Simulation summary

Crystal; Space group; Case; Method; Remark; Result
Mo2Re2H3; P3m1; -; r²SCAN; -; mean atomic volume 9.7 A^3/atom
CaAgCuSi₂; I4̄m2; at 4.5 GPa; r2SCAN-L; -; near-Fermi-level density of states (DOS, window half-width ≈ 0.2 eV) 0.274 states/eV per atom
GaCr5Se8; C2/m; -; r²SCAN; -; calculated electronic band gap 0.37 eV
Ce₂NiO₂Se₂; P4̄m2; -; r²SCAN; -; "unscreened intraband plasma energy 1.06 eV; minimum unscreened plasma energy over polarizations 0.64 eV; first (lowest) plasmon energy 15.50 eV; opaque-surface solar absorptance α_sol 69 %; visible light transmittance of a 10 nm film 65 %; width of the photon-energy range with hyperbolic dispersion 0.00 eV"
Rb₂KMg₂H₇; I4/mmm; -; r²SCAN; -; hole effective mass in the ab plane 0.88 m₀
Rb₂BaCa₂ThO₆; C2/m; -; HSEsol; -; "calculated direct gap E_g^dir 4.41 eV; crystallographic density D_x 5.76 g/cm³; E_compound − E_competing phases 42 meV atom⁻¹"
TaV₂C(100); Cmcm; outermost layer TaV₂C, subsurface TaV₂C; r²SCAN; -; mean tensile surface stress (τ_11 + τ_22)/2 4.5 N/m
BaAu₂P₄; Fddd; Ba vacancy defect, growth conditions most conducive to defect formation; r2SCAN with HSE06 band edges; further charges may be stable; energy of formation for net charge -2 with the electron chemical potential at the VBM 1.75 eV
Ba₂NbWO₆; Fm3̄m; -; r2SCAN+U; -; magnetic moment 0.00 μB per atom
Ba₄Cr₂NbS₉; P321; -; r2SCAN shifted to the HSE06 gap; -; "calculated blueshift of the absorption onset from the bandgap 0.87 eV; α_dir(589 nm) 0.37 per μm; maximum theoretical PV efficiency for a 0.5-micrometer-thick absorber (direct absorption only) 14.4 %"
SrSe₄; C2/c; -; GGA-PBEsol; -; "crystallographic density D_x 5.270 g/cm³; nearest-neighbor distance averaged over all atoms 2.624 Å; lattice parameter along the a axis 5.965 Å; lattice parameter b 11.00 Å; length of lattice vector c 7.764 Å; lattice parameter β (conventional cell) 93.65 deg"
MgHgZn₂Te₄; R3m; -; r²SCAN; -; "lattice parameter along the a axis 4.454 Å; length of lattice vector c 44.02 Å"
Ba4P2O; P21/c; -; HSEsol; -; magnetic moment 0.00 μB per atom
Ti₂Ag; I4/mmm; -; r²SCAN; -; "Ti 3d PDOS per atom integrated over occupied states 2.9; E_F-referenced center of mass of the occupied Ti 3d partial DOS -1.39 eV; Ag 4d PDOS per atom integrated over occupied states 9.7; E_F-referenced center of mass of the occupied Ag 4d partial DOS -5.44 eV"
SrPd₂B₂C; I4/mmm; -; r²SCAN; -; "reflectance (λ = 450 nm) 44 %; reflectance (λ = 550 nm) 41 %; reflectance (λ = 633 nm) 40 %; reflectance (λ = 650 nm) 41 %"
NaNiF₄; P2₁/c; -; r2SCAN+U; -; "Na-site V_zz 1.30 ×10²¹ V/m²; quadrupole asymmetry parameter for sodium 0.71; magnitude of the Na quadrupole coupling constant 3.27 MHz; Na NQR frequency ν_NQR (highest line) 1.77 MHz; Ni-site V_zz -5.49 ×10²¹ V/m²; quadrupole asymmetry parameter for nickel 0.14"
cubic YZn(111)/orthorhombic SrCaSn(001) interface; -; -; r2SCAN+rVV10 with HSE06 band edges; this method failed a lab check: a barrier's change between two metals on one substrate; "φ_Bn 0.403 eV; φ_Bp 0.216 eV"
Li4Ni3V3Sb2O16; Cm; -; r2SCAN+U; -; mean atomic volume 10.2 A^3/atom
FeB4 on Ge(110); -; -; r²SCAN; -; interface energy per unit area 1.46 J/m²
RuRh₂Pt; I4̄m2; +1.5% axial strain in the [001] direction; r²SCAN; -; mean ε_trans -0.449 %
GeSi2As3; C2/m; C on As's site, site 4i at 0.33 0 0.33; r2SCAN+rVV10 with HSE06 band edges; -; "trap level E_t − E_v (-/0) 0.26 eV; trap depth E_c − E_t (-/0) 0.99 eV"
Ba₃Rh₂Zn₇; I4/mmm; -; r²SCAN; -; "elongation of the equilibrium crystal shape 1; flatness of the equilibrium crystal habit 1.75; relative area of the most exposed facet family in the Wulff construction 45 %; average surface energy of the equilibrium crystal shape 0.58 J/m²; energy of formation of a 5 nm nanocrystal -0.174 eV atom⁻¹; sphericity of the Wulff shape 0.87"
Y₃Pd(031); Pnma; -; r²SCAN; -; work function 3.34 eV
Heusler Rh₂CuSn; Fm3̄m; -; r²SCAN; -; density of states at the Fermi energy including spin-orbit interaction 0.39 per eV per atom